Formula; Symmetry; Method; Result
SmNi4Sn2; I4/mcm; DFT (r2SCAN); "shear modulus 33 GPa; E-modulus 92 GPa"
Ho3(SeO3)4F; P6_3mc, no. 186; DFT (r2SCAN); "shear modulus 34.2 GPa; E-modulus 86.0 GPa; Poisson's coefficient ν 0.26; mass per unit volume 5.47 g/cc; modulus of hydrostatic compression 58.6 GPa; universal anisotropy index A^U 0.02"
Tl3Ga9O2S13; P-6; DFT (r2SCAN); "shear modulus 17.9 GPa; E-modulus 46.5 GPa; Poisson's coefficient ν 0.30; mass per unit volume 4.68 g/cc; modulus of hydrostatic compression 38.4 GPa; universal anisotropy index A^U 0.40"
HfNi7; Fm-3m, no. 225; DFT (r2SCAN); "shear modulus 86.7 GPa; E-modulus 227 GPa; Poisson's coefficient ν 0.31; mass per unit volume 10.5 g/cc; modulus of hydrostatic compression 199 GPa; universal anisotropy index A^U 0.95"
La3ZrPd12; P4/mmm, no. 123; DFT (r2SCAN); "shear modulus 54.4 GPa; E-modulus 143 GPa; Poisson's coefficient ν 0.32; mass per unit volume 10.4 g/cc; modulus of hydrostatic compression 130 GPa; universal anisotropy index A^U 0.03"
ReIr4; I4/m, no. 87; DFT (r2SCAN); "shear modulus 235 GPa; E-modulus 584 GPa"
LaBi3Ge3Se3S9; Cc; DFT (r2SCAN); "shear modulus 20 GPa; E-modulus 49 GPa"
Y2ZnRhO6; P2_1/c, no. 14; DFT (r2SCAN); "shear modulus 68.4 GPa; E-modulus 183 GPa; Poisson's coefficient ν 0.33; mass per unit volume 6.43 g/cc; modulus of hydrostatic compression 181 GPa; universal anisotropy index A^U 0.24"
NbNiSi; Pnma; DFT (r2SCAN); "shear modulus 105 GPa; E-modulus 272 GPa"
Na3Nb4O12; P1, no. 1; DFT (r2SCAN); "shear modulus 54 GPa; E-modulus 138 GPa"
Nd2S3; Pnma, no. 62; DFT (r2SCAN); "shear modulus 39 GPa; E-modulus 100 GPa"
RuBe2; Fd-3m, no. 227; DFT (r2SCAN); "shear modulus 140 GPa; E-modulus 345 GPa"
Hg2TaNbO6; Ima2; DFT (r2SCAN); "shear modulus 32 GPa; E-modulus 88 GPa"
BaSr2MnSe4; Cmcm, no. 63; r²SCAN+rVV10; "shear modulus 21.0 GPa; E-modulus 54.2 GPa; Poisson's coefficient ν 0.29; mass per unit volume 4.73 g/cc; modulus of hydrostatic compression 42.8 GPa; universal anisotropy index A^U 0.83"
C12H16I3KMnO15; P1; r²SCAN+U+rVV10; "shear modulus 8.8 GPa; E-modulus 23.4 GPa; Poisson's coefficient ν 0.32; mass per unit volume 2.59 g/cc; modulus of hydrostatic compression 19.7 GPa; universal anisotropy index A^U 2.6"
Ba2NdN2; Immm, no. 71; r²SCAN+rVV10; "shear modulus 21 GPa; E-modulus 56 GPa"
SrCuSeF; P4/nmm, no. 129; DFT (r2SCAN); "shear modulus 29 GPa; E-modulus 75 GPa"
La2Rh3Sb2; I213; DFT (r2SCAN); "shear modulus 30.5 GPa; E-modulus 80.7 GPa; Poisson's coefficient ν 0.32; mass per unit volume 8.30 g/cc; modulus of hydrostatic compression 75.5 GPa; universal anisotropy index A^U 0.05"
BaBi2O6; P-31m, no. 162; DFT (r2SCAN); "shear modulus 32 GPa; E-modulus 84 GPa"
SnClF3; I4_1/a, no. 88; DFT (r2SCAN); "shear modulus 4 GPa; E-modulus 9 GPa"
HgMnTeO6; P312; DFT (r2SCAN); "shear modulus 37 GPa; E-modulus 101 GPa"
Ba2Fe4OS5; Pmm2, no. 25; DFT (r2SCAN); "shear modulus 21 GPa; E-modulus 55 GPa"
Sc2CuAu3; P4mm; DFT (r2SCAN); "shear modulus 50.9 GPa; E-modulus 135 GPa; Poisson's coefficient ν 0.32; mass per unit volume 11.8 g/cc; modulus of hydrostatic compression 126 GPa; universal anisotropy index A^U 1.1"
Sr3Fe2IrO9; P-3m1, no. 164; r²SCAN+U; "shear modulus 79.3 GPa; E-modulus 204 GPa; Poisson's coefficient ν 0.28; mass per unit volume 6.41 g/cc; modulus of hydrostatic compression 157 GPa; universal anisotropy index A^U 0.08"